Computed values

Task: estimate the HSEsol result for defect chalcopyrite Al$_2$HgSe$_4$.
Answer: unit cell volume 352.1 Å³ and number of formula units Z 2

Task: estimate the r²SCAN result for MoSi$_2$P$_4$ [R3m].
Answer: unit cell volume (hexagonal axes, 21 atoms) 401.1 Å³ and volume per atom 19.10 Å³

Q: What does HSE06 give for TiBa$_2$O$_3$F$_2$ [P4/nmm]?
A: The unit cell volume is 250.0 Å³, the number of formula units Z is 2 and the volume per atom is 15.62 Å³.

Task: estimate the MACE-MPA-0 (machine-learned potential) result for NiRh$_4$Hf$_3$ [P4/mmm].
Answer: unit cell volume 128.6 Å³, number of formula units Z 1 and volume per atom 16.08 Å³

Q: What does GFN1-xTB (tight binding) give for CdAg$_2$Br$_4$ [Fmm2]?
A: The unit cell volume (28 atoms) is 938.2 Å³.

Q: What does AM05 give for SnTl$_2$GeCl$_6$ [Pm]?
A: The unit cell volume is 293.6 Å³ and the number of formula units Z is 1.

Task: estimate the PBEsol result for AlCaAgTe$_3$ [P1].
Answer: unit cell volume 182.3 Å³ and number of formula units Z 1

Q: What does PET-MAD-S 1.6 (machine-learned potential) give for TiCu$_2$Ag$_2$S$_4$ [I$\bar{4}$2m]?
A: The unit cell volume (18 atoms) is 358.8 Å³ and the volume per atom is 19.93 Å³.